[r²SCAN] m-MgB12C2, at a temperature of 300 K: median mean free path of heat-carrying phonons = 130 nm, median vg (heat carriers) = 7.7 km s⁻¹, median phonon lifetime (heat-carrying modes) = 18 ps
[r²SCAN] SrMn2AsP in I4mm, at a temperature of 600 K: median mean free path of heat-carrying phonons = 7.5 nm, median vg (heat carriers) = 2.2 km s⁻¹, median phonon lifetime (heat-carrying modes) = 3.2 ps
[r²SCAN] LiRhS2 in P-3m1, at a temperature of 300 K: median mean free path of heat-carrying phonons = 27 nm, median vg (heat carriers) = 3.7 km s⁻¹, median phonon lifetime (heat-carrying modes) = 6.5 ps
[r²SCAN] NaInO2 (sodium indate) in R-3m, at a temperature of 300 K: median mean free path of heat-carrying phonons = 30 nm, median vg (heat carriers) = 3.3 km s⁻¹, median phonon lifetime (heat-carrying modes) = 8.0 ps
[r²SCAN] BaY2PtO5 in P4/mbm, at a temperature of 600 K: median mean free path of heat-carrying phonons = 3.2 nm, median vg (heat carriers) = 2.6 km s⁻¹, median phonon lifetime (heat-carrying modes) = 1.7 ps
[r2SCAN+rVV10] Ba2CaTe3 in P-3m1, at a temperature of 300 K: median mean free path of heat-carrying phonons = 24 nm, median vg (heat carriers) = 1.6 km s⁻¹, median phonon lifetime (heat-carrying modes) = 14 ps
[r²SCAN] Cu3VTe3S in R3m, at a temperature of 300 K: median mean free path of heat-carrying phonons = 110 nm, median vg (heat carriers) = 1.7 km s⁻¹, median phonon lifetime (heat-carrying modes) = 57 ps
[r²SCAN] Hg(OH)F in P212121, at 300 K: median mean free path of heat-carrying phonons = 11 nm, median vg (heat carriers) = 1.7 km s⁻¹, median phonon lifetime (heat-carrying modes) = 8.6 ps
[r2SCAN+U] VMoO5 (vanadyl molybdate) in Cm, at a temperature of 600 K: median mean free path of heat-carrying phonons = 12 nm, median vg (heat carriers) = 3.3 km s⁻¹, median phonon lifetime (heat-carrying modes) = 3.0 ps
[r²SCAN] LaIn3S6 in P21/m, at 300 K: median mean free path of heat-carrying phonons = 17 nm, median vg (heat carriers) = 2.1 km s⁻¹, median phonon lifetime (heat-carrying modes) = 7.9 ps
[r2SCAN+rVV10] SrCaTe2 in R-3m, at a temperature of 300 K: median mean free path of heat-carrying phonons = 31 nm, median vg (heat carriers) = 1.8 km s⁻¹, median phonon lifetime (heat-carrying modes) = 16 ps
[r²SCAN] X2-scandium oxyorthosilicate, at a temperature of 300 K: median mean free path of heat-carrying phonons = 22 nm, median vg (heat carriers) = 4.1 km s⁻¹, median phonon lifetime (heat-carrying modes) = 5.0 ps
[r²SCAN] Cu6GeMoS8 in P63mc, at a temperature of 600 K: median mean free path of heat-carrying phonons = 59 nm, median vg (heat carriers) = 2.2 km s⁻¹, median phonon lifetime (heat-carrying modes) = 26 ps
[r²SCAN] Mn2InCr3Se8 in R-3m, at a temperature of 300 K: median mean free path of heat-carrying phonons = 120 nm, median vg (heat carriers) = 2.2 km s⁻¹, median phonon lifetime (heat-carrying modes) = 44 ps
[r²SCAN] Cu2Sb-type MnAlGe in P4/nmm, at 300 K: median mean free path of heat-carrying phonons = 34 nm, median vg (heat carriers) = 3.2 km s⁻¹, median phonon lifetime (heat-carrying modes) = 10 ps
[r²SCAN] MnCN2 (manganese carbodiimide) in R-3m, at a temperature of 300 K: median mean free path of heat-carrying phonons = 15 nm, median vg (heat carriers) = 3.5 km s⁻¹, median phonon lifetime (heat-carrying modes) = 4.0 ps